Calculated properties

Formula	Symmetry	Case	Method	Remark	Result
scheelite-type KTcO4	I4_1/a	F replacing O, defect formation energy minimized over growth conditions	r²SCAN with HSE06 band edges	-	midgap formation energy 0.60 eV
A-type La2O3	-	Y-N pair (Y_La–N_O)	PBE0	the host may rearrange around N_O–Y_La(+3); the host may rearrange around N_O–Y_La(+2)	transition level ε(+2/+3) measured from the VBM 2.10 eV
BaHf0.75Ti0.25O3/SrSnO3 interface on BaHf0.75Ti0.25O3(001)	-	-	a dielectric-dependent hybrid+SOC	-	valence band lineup (BaHf0.75Ti0.25O3 measured from SrSnO3) 0.379 eV; calculated band gap of BaHf0.75Ti0.25O3 4.409 eV; calculated band gap of SrSnO3 3.925 eV
(C6H12N10)Cl2	P-1	-	r²SCAN+rVV10	-	mean net atomic charge of C from Bader analysis 0.94 e; mean net atomic charge of H from Bader analysis 0.42 e; mean net atomic charge of N from Bader analysis -0.92 e; mean net atomic charge of Cl from Bader analysis -0.76 e